{"formula": "Rh3Si4", "sg": "Pnma", "xc": "r2SCAN", "distance to the convex hull [meV per atom]": 0.0, "crystal binding energy relative to isolated atoms [eV atom⁻¹]": 5.74, "density of states at the Fermi level [per eV per atom]": 0.12, "γ_bare [mJ/(mol K²)]": 2.03, "mass per unit volume [g/cc]": 7.04, "experimental value": "density 7.075 g/cm³ (orthorhombic, X-ray density)"}
{"formula": "Y3MgZn8", "sg": "R3m", "xc": "r2SCAN", "distance to the convex hull [meV per atom]": 57, "crystal binding energy relative to isolated atoms [eV atom⁻¹]": 2.49, "density of states at the Fermi level [per eV per atom]": 0.40, "γ_bare [mJ/(mol K²)]": 11.2, "mass per unit volume [g/cc]": 6.17}
{"formula": "Ni2In3 with Ag on 4 of 8 Ni sites", "xc": "r2SCAN", "relative formation volume ΔV_f/V_elements [%]": -6.73, "formation energy [eV/atom]": -0.1033, "E_hull (compound itself excluded from the hull) [eV/atom]": 0.036}
{"formula": "ScHfZnGa", "sg": "P4mm", "xc": "r2SCAN", "distance to the convex hull [meV per atom]": 82, "crystal binding energy relative to isolated atoms [eV atom⁻¹]": 4.11, "density of states at the Fermi level [per eV per atom]": 0.25, "γ_bare [mJ/(mol K²)]": 2.36, "mass per unit volume [g/cc]": 8.24, "E_form (SOC) [eV atom⁻¹]": -0.431}
{"formula": "ordered Ga0.5In0.5S", "sg": "R3m", "xc": "PBEsol", "lowest optical-branch frequency at the BZ center (negative for an imaginary mode) [cm⁻¹]": 61.16, "average linear thermal expansion coefficient at 300 K [10⁻⁶/K]": 20.16, "basal-plane linear expansion coefficient α_⊥ at 300 K [10⁻⁶/K]": 8.911, "linear thermal expansivity along c at 300 K [10⁻⁶/K]": 42.64, "Grüneisen constant γ at 300 K": 1.577, "constant-pressure heat capacity (Cp) at 300 K [J/(mol K)]": 48.88}
{"formula": "Li4CoTeO6", "sg": "C2", "xc": "r2SCAN+U, quasi-harmonic to first order, at constant pressure, with the electrons' part, if any", "r2SCAN+U isobaric heat capacity at 300 K [J/(mol K)]": 234}
{"formula": "CuPtF6", "sg": "Cc", "xc": "r2SCAN", "S_vib at 50 K [J/(mol K)]": 16.8, "S_vib at 100 K [J/(mol K)]": 52.8, "S_vib at 200 K [J/(mol K)]": 127.2, "S_vib at 298 K [J/(mol K)]": 187.2, "S_vib at 600 K [J/(mol K)]": 312.0, "S_vib at 1000 K [J/(mol K)]": 410.4}
{"formula": "A15 V3Pt", "sg": "Pm-3n", "xc": "PBEsol+DMFT", "Sommerfeld coefficient γ [mJ/(mol K²)]": 18.904}
{"formula": "B2 LiHg", "xc": "PBEsol", "average linear thermal expansion coefficient at 300 K [10⁻⁶/K]": 36.04, "Grüneisen constant γ at 300 K": 1.926, "constant-pressure heat capacity (Cp) at 300 K [J/(mol K)]": 49.16, "third-law entropy at 298.15 K [J/(mol K)]": 79.14}
{"formula": "CuInSTe", "sg": "I2_12_12_1", "xc": "r2SCAN", "lowest optical-branch frequency at the BZ center (negative for an imaginary mode) [cm⁻¹]": 58.20, "average linear thermal expansion coefficient at 300 K [10⁻⁶/K]": 8.873, "Grüneisen constant γ at 300 K": 1.018, "constant-pressure heat capacity (Cp) at 300 K [J/(mol K)]": 95.52, "third-law entropy at 298.15 K [J/(mol K)]": 155.92}
{"formula": "Ti2CO", "sg": "I4_1/amd", "xc": "PBEsol+DMFT", "Sommerfeld coefficient γ [mJ/(mol K²)]": 4.876}
{"formula": "Pd8GeBi2", "sg": "C2/m", "xc": "r2SCAN", "distance to the convex hull [meV per atom]": 40, "crystal binding energy relative to isolated atoms [eV atom⁻¹]": 4.03, "density of states at the Fermi level [per eV per atom]": 0.35, "γ_bare [mJ/(mol K²)]": 9.1, "mass per unit volume [g/cc]": 11.9, "E_form (SOC) [eV atom⁻¹]": -0.245}
{"formula": "Cu2VO3(AsO4)", "sg": "Cm", "xc": "harmonic phonons (r2SCAN+U, with PBEsol+U's Born charges)", "S_vib (298 K, r2SCAN+U) [J/(mol K)]": 236, "phonon heat capacity at 298 K in the harmonic approximation (r2SCAN+U) [J/(mol K)]": 202, "wavenumber of the softest cell-doubling mode from r²SCAN+U (negative when imaginary) [cm⁻¹]": 43, "r2SCAN+U top-to-bottom frequency ratio of the first phonon gap (1 if gapless)": 1.03, "ω_max(Γ) (r2SCAN+U, no LO-TO splitting) [cm⁻¹]": 987, "largest imaginary phonon frequency (r2SCAN+U, reported as negative, 0 if none) [cm⁻¹]": 0}
{"formula": "VRu8", "sg": "I4/mmm", "xc": "PBEsol+DMFT", "Sommerfeld coefficient γ [mJ/(mol K²)]": 34.497}
{"formula": "ZnNiMnO4", "sg": "P4_322", "xc": "a learned potential, harmonic, at constant volume, without any electrons' part, on a structure that the potential relaxed and DFT didn't", "harmonic heat capacity at 298 K by a learned potential [J/(mol K)]": 128.8}
{"formula": "Y4BCl5", "sg": "C2/m", "xc": "r2SCAN+rVV10", "distance to the convex hull [meV per atom]": 10, "crystal binding energy relative to isolated atoms [eV atom⁻¹]": 5.03, "density of states at the Fermi level [per eV per atom]": 0.35, "γ_bare [mJ/(mol K²)]": 8.2, "mass per unit volume [g/cc]": 3.75}
{"formula": "HoRu2Si2", "sg": "I4/mmm", "case": "(100) surface, 4.1 Å film", "xc": "PBEsol+DMFT", "Sommerfeld coefficient γ [mJ/(mol K²)]": 14.820}
{"formula": "AlAsO4", "sg": "I-4", "xc": "harmonic phonons in HSE06 (as a correction to r2SCAN's)", "vibrational contribution to the entropy at T = 298 K at the HSE06 level [J/(mol K)]": 105.6, "HSE06 harmonic constant-volume heat capacity C_V at 298 K [J/(mol K)]": 99.0, "HSE06 ratio of the top to the bottom of the first phonon gap (1 if gapless)": 1.05, "highest Γ-point phonon frequency without LO-TO splitting (HSE06) [cm⁻¹]": 1012, "frequency of the most unstable phonon mode in HSE06 (negative, or 0 if all modes are stable) [cm⁻¹]": 0, "HSE06 frequency of the softest zone-centre optic mode (negative when imaginary) [cm⁻¹]": 131}
{"formula": "Ba2SrSiO", "sg": "P4/mmm", "xc": "r2SCAN+rVV10", "distance to the convex hull [meV per atom]": 78, "crystal binding energy relative to isolated atoms [eV atom⁻¹]": 4.23, "density of states at the Fermi level [per eV per atom]": 0.018, "γ_bare [mJ/(mol K²)]": 0.20, "mass per unit volume [g/cc]": 4.69}
{"formula": "CoAl6Ge2", "sg": "P-6", "case": "-4.5% [11-20] uniaxial strain", "xc": "PBEsol+DMFT", "Sommerfeld coefficient γ [mJ/(mol K²)]": 8.640}
{"formula": "Y3RuO7", "sg": "Amm2", "xc": "r2SCAN", "S_vib at 50 K [J/(mol K)]": 15, "S_vib at 100 K [J/(mol K)]": 55, "S_vib at 200 K [J/(mol K)]": 146, "S_vib at 298 K [J/(mol K)]": 224, "S_vib at 600 K [J/(mol K)]": 392, "S_vib at 1000 K [J/(mol K)]": 526}
{"formula": "ordered Rb0.5Na0.5Tl2", "sg": "P6/mmm", "xc": "r2SCAN", "distance to the convex hull [meV per atom]": 9, "crystal binding energy relative to isolated atoms [eV atom⁻¹]": 1.83, "density of states at the Fermi level [per eV per atom]": 0.47, "γ_bare [mJ/(mol K²)]": 3.33, "mass per unit volume [g/cc]": 7.45, "E_form (SOC) [eV atom⁻¹]": -0.185}
{"formula": "NbWMo", "sg": "P3m1", "case": "external pressure of 16 GPa", "xc": "PBEsol+DMFT", "Sommerfeld coefficient γ [mJ/(mol K²)]": 3.786}
{"formula": "Co3Ga2Al2(0001) surface", "sg": "R-3m", "case": "12.8 Å thick", "xc": "PBEsol+DMFT", "Sommerfeld coefficient γ [mJ/(mol K²)]": 19.495}
{"formula": "CuIn2Se2S2", "sg": "C2", "xc": "r2SCAN+rVV10", "distance to the convex hull [meV per atom]": 88, "crystal binding energy relative to isolated atoms [eV atom⁻¹]": 3.51, "density of states at the Fermi level [per eV per atom]": 0.68, "γ_bare [mJ/(mol K²)]": 11.27, "mass per unit volume [g/cc]": 5.03}
{"formula": "amorphous S0.57Si0.23Ag0.2", "xc": "r2SCAN+rVV10", "remark": "a learned potential made the glass", "S_vib at T = 300 K [k_B per atom]": 3.75, "zero-point vibrational energy (ZPVE) [meV per atom]": 45.9}
{"formula": "Fe2CoNiGe8", "sg": "Immm", "xc": "PBEsol+DMFT", "Sommerfeld coefficient γ [mJ/(mol K²)]": 33.20}
{"formula": "LiCeCd6", "sg": "P4/mmm", "xc": "r2SCAN", "distance to the convex hull [meV per atom]": 25, "crystal binding energy relative to isolated atoms [eV atom⁻¹]": 1.73, "density of states at the Fermi level [per eV per atom]": 0.37, "γ_bare [mJ/(mol K²)]": 6.96, "mass per unit volume [g/cc]": 7.61}
{"formula": "TiV4Cr", "sg": "P4/mmm", "xc": "r2SCAN", "distance to the convex hull [meV per atom]": 35, "crystal binding energy relative to isolated atoms [eV atom⁻¹]": 4.45, "density of states at the Fermi level [per eV per atom]": 0.99, "γ_bare [mJ/(mol K²)]": 14.04, "mass per unit volume [g/cc]": 5.96}
{"formula": "TiSnS4", "sg": "C2/m", "xc": "r2SCAN+rVV10", "distance to the convex hull [meV per atom]": 74, "crystal binding energy relative to isolated atoms [eV atom⁻¹]": 4.39, "density of states at the Fermi level [per eV per atom]": 0.04, "γ_bare [mJ/(mol K²)]": 0.60, "mass per unit volume [g/cc]": 3.79, "E_form (SOC) [eV atom⁻¹]": -0.942}
{"formula": "MgSi2", "sg": "R-3m", "xc": "PET-OMAD-S (machine-learned potential)", "third-law entropy at 298.15 K [J/(mol K)]": 75.69}
{"formula": "Bi2Cu3O8", "sg": "P2_1/c", "xc": "r2SCAN+U", "distance to the convex hull [meV per atom]": 131, "density of states at the Fermi level [per eV per atom]": 0.34, "γ_bare [mJ/(mol K²)]": 10.4, "mass per unit volume [g/cc]": 7.51, "E_form (SOC) [eV atom⁻¹]": -0.723}